Calculated properties

We ran AM05 on Mn2AlPt (P4/mmm) (remark: not the ground state) and found that its volume of the conventional unit cell (Z = 1) is 52.21 Å³.

We ran r²SCAN on Ba3PbCl8 (Pm) and found that its unit cell volume (Z = 1) is 347.8 Å³.

We ran MACE-MPA-0 (machine-learned potential) on Lu3ScS8 (P1) and found that its volume of the conventional unit cell is 256.9 Å³, its number of atoms in the cell is 12 and its volume per atom is 21.41 Å³.

When NbSiC2 (R3m) is calculated with GGA-PBE, the unit cell volume (hexagonal axes, 12 atoms) is 148.8 Å³.